Calculated properties

Formula, Symmetry, Method, Formation energy relative to the convex hull [meV per atom], Crystal binding energy relative to isolated atoms [eV/atom], Density of states at the Fermi energy [per eV per atom], Bare electronic specific heat coefficient γ [mJ/(mol K²)], Density [g/cc], ΔHf (incl. SOC) [eV/atom]
BaAu3Bi, C2/m, r2SCAN+rVV10, 74, 3.73, 0.30, 3.60, 12.01, -0.463